Computed values

With DFT-PBE, we obtain for Pb$_2$SeTe in R$\bar{3}$m a unit-cell volume (hexagonal axes) of 389.4 Å³, a number of formula units Z of 3 and a volume per atom of 32.45 Å³.
Calculations on Mg2MnGa6 in R-3m with DFT-r2SCAN yield a unit-cell volume (hexagonal axes, 27 atoms) of 481.4 Å³ and a volume per atom of 17.83 Å³.
Calculations on Mg2Ga2O5 in P2/m with DFT-r2SCAN yield a unit-cell volume of 715.0 Å³ and a number of formula units Z of 8.
Calculations on Sr$_3$HfRu$_2$O$_9$ in P$\bar{3}$m1 with DFT-r2SCAN yield a unit-cell volume of 190.4 Å³ and a number of formula units Z of 1.
Calculations on FeNiSb$_6$ in C2/m with DFT-r2SCAN yield a unit-cell volume of 753.0 Å³ and a number of atoms in the cell of 32.
With PET-OMat-S (machine-learned potential), we obtain for GaAlN$_2$ in Pmc2$_1$ a unit-cell volume (8 atoms) of 89.42 Å³.
Calculations on Pt$_3$As in I4/mmm with DFT-PBE yield a unit-cell volume (Z = 4) of 260.3 Å³ and a volume per atom of 16.27 Å³.
Calculations on GaHfSbO$_6$ in P2$_1$2$_1$2 with r²SCAN+rVV10 yield a unit-cell volume (Z = 4) of 396.4 Å³ and a volume per atom of 11.01 Å³.
Calculations on Hf$_5$Al$_{11}$ in P4mm with DFT-r2SCAN yield a unit-cell volume of 277.0 Å³, a number of formula units Z of 1 and a volume per atom of 17.31 Å³.
With DFT-PBEsol, we obtain for InSn$_2$NbO$_6$ in P4/mmm a unit-cell volume of 135.6 Å³ and a number of atoms in the cell of 10.
Calculations on Ga$_2$SeS in P2/m with HSE06+D3 yield a unit-cell volume (8 atoms) of 188.5 Å³.
With vdW-DF, we obtain for Pb$_5$HgS$_3$Te$_3$ in P3m1 a unit-cell volume of 391.9 Å³, a number of atoms in the cell of 12 and a volume per atom of 32.66 Å³.
With r²SCAN+U, we obtain for norrishite (KLiMn$_2$Si$_4$O$_{12}$) a unit-cell volume (40 atoms) of 472.4 Å³ and a volume per atom of 11.81 Å³.
Calculations on HfAuSi in Cmcm with DFT-r2SCAN yield a unit-cell volume of 205.2 Å³, a number of atoms in the cell of 12 and a volume per atom of 17.10 Å³.
With PBEsol, at 300 K with vibrations, on the crystal relaxed again in that, we obtain for hausmannite (Mn$_3$O$_4$) a unit-cell volume (Z = 4) of 303.8 Å³.
Calculations on SrYScTe4 in P2/m with r²SCAN+rVV10 yield a unit-cell volume of 239.5 Å³ and a number of formula units Z of 1.